First-principles data

NbPdS2 (P-6m2)
functional: GGA-PBEsol
formation energy per atom: -0.87 eV atom⁻¹

AgCu2MnSe4 (I-42m)
functional: r2SCAN meta-GGA
mean on-site force constant Φ_ii of Ag: 58 N/m
mean on-site force constant Φ_ii of Cu: 82 N/m
mean on-site force constant Φ_ii of Mn: 138 N/m
mean on-site force constant Φ_ii of Se: 109 N/m

Cs3Mg2Br7 (I4/mmm)
functional: r2SCAN+rVV10
electron effective mass in the ab plane: 0.34 m₀
m_e*[001]: 0.93 m₀

InSnCu4 (F-43m)
functional: SCAN
computed band gap: 0.00 eV

CaCu3Al2 (Cmmm)
functional: r2SCAN meta-GGA
bare conduction-electron plasma energy E_p: 5.85 eV
minimum unscreened plasma energy over polarizations: 5.42 eV
energy of the lowest plasmon mode: 13.90 eV
quasi-static Q_LSPR (−ε_1/ε_2) at 633 nm: 0.69
solar absorptivity of the opaque material: 30 %
visible light transmission (VLT) through a 10 nm film: 37 %

GeSiTe3 (P-31m)
functional: r2SCAN+rVV10
net spin moment: 0.00 Bohr magnetons per atom

(114) Mg3CdTe4 surface (P-4m2), Mg3CdTe4 termination above Mg3CdTe4, from the bulk band edges
functional: r2SCAN+rVV10
surface electron affinity (EA): 3.51 eV

K2PbBeBr6 (R3)
functional: r2SCAN+rVV10
computed spin-orbit-corrected direct band-gap energy: 3.80 eV

ScTiCo (P4/nmm)
functional: r2SCAN meta-GGA
modulus of the titanium nuclear quadrupole coupling e²Qq/h: 9.63 MHz
highest nuclear quadrupole resonance frequency of titanium: 2.06 MHz
EFG V_zz (Co): -0.06 ×10²¹ V/m²
EFG asymmetry parameter η at the Co site: 0.00
modulus of the cobalt nuclear quadrupole coupling e²Qq/h: 0.607 MHz
highest nuclear quadrupole resonance frequency of cobalt: 0.130 MHz

V6O7F5 (P1)
functional: r2SCAN+U
VBM offset between the two spin channels: 2.51 eV
energy of the other spin channel's band edge above the conduction band minimum: 1.44 eV

Ni3AuIn8 (Pm-3m)
functional: OFR2
density of states N(E) averaged over approximately E_F ± 0.4 eV: 0.432 states/eV per atom

Pm-3m YMg(110) on Pnma CsPbBr3(010), fit 2
functional: r2SCAN+rVV10 with HSE06 band edges
remark: this method failed a lab check: a barrier's change between two metals on one substrate
E_F − E_v at the interface: 0.967 eV

Mg2MnO4 (Cmmm)
functional: r2SCAN+U
rate of change of the band gap with pressure: 18.0 meV/GPa
computed dE_g/d ln V: -2.38 eV
computed derivative of the smallest direct gap with respect to ln V: -1.61 eV
log-log slope of magnetic moment versus volume: 0.30
bulk modulus of elasticity: 132 GPa

SrIrGa6 (P4/mmm)
functional: r2SCAN meta-GGA
λ at the reflectance dip: 480 nm
reflectivity at the bottom of the spectral dip: 48 %

Y2PdIn (P4/mmm)
functional: r2SCAN meta-GGA
bare conduction-electron plasma energy E_p: 4.45 eV
minimum unscreened plasma energy over polarizations: 4.39 eV
energy of the lowest plasmon mode: 11.71 eV
quasi-static Q_LSPR (−ε_1/ε_2) at 633 nm: 0.02
solar absorptivity of the opaque material: 47 %
visible light transmission (VLT) through a 10 nm film: 40 %

Cs2CdSn3Se8 (P212121), F dopant on a Se site, under growth conditions most conducive to the defect, on the 4a site at (0.24, 0.63, 0.16)
functional: r2SCAN+rVV10 with HSE06 band edges
remark: further charges may be stable
formation energy for E_F in the middle of the band gap: 0.87 eV

orthorhombic Ag3PSe4(010)/tetragonal LaOF(101) interface
functional: r2SCAN+rVV10
work per unit area to separate the interface into two free surfaces: 0.57 J m-2
closest atomic contact across the interface: 2.30 Å
interface dipole Δ: 0.96 eV

LiTl3Cr2Cl9 (P-3m1)
functional: r2SCAN+U
hull distance: 26 meV atom⁻¹
ρ: 4.82 g/cm3
formation enthalpy with spin-orbit coupling: -1.356 eV atom⁻¹

K5Te3 (I4/m)
functional: HSE06 + spin-orbit coupling
intrinsic Seebeck coefficient along the a axis at 600 K: 834 μV K⁻¹
intrinsic Seebeck coefficient along the a axis at 900 K: 627 μV K⁻¹
thermoelectric power of the undoped crystal parallel to the c axis at 600 K: -648 μV K⁻¹
thermoelectric power of the undoped crystal parallel to the c axis at 900 K: -437 μV K⁻¹

Na3Bi2USe6 (C2/m)
functional: HSE06 hybrid DFT
computed direct gap E_g^dir: 1.29 eV

Ti2Ta3W2 (C2/m)
functional: r2SCAN meta-GGA
ε″ (interband, 3 eV): 17
ε″ (interband, 5 eV): 18

In2SSe2 (Immm), lattice parameters set to Sc2SSe2 values
functional: WC
density of states N(E) averaged over approximately E_F ± 0.2 eV: 0.367 states/eV per atom

Na3NbS2Se2 (Fmm2)
functional: PET-OMAD-S (machine-learned potential)
bulk modulus B_0: 25 GPa

IrSi on a GaSb(001) substrate
functional: r2SCAN with HSE06 band edges
remark: this method failed a lab check: a barrier's change between two contacts on one III–V crystal; this method failed a lab check: a barrier's change between two nitrides or other such compounds on Si or Ge
E_c − E_F at the interface: 0.26 eV
E_F − E_v at the interface: 0.28 eV